## YPtSb (F-43m)
SCAN results
unit cell volume (12 atoms): 279.0 Å³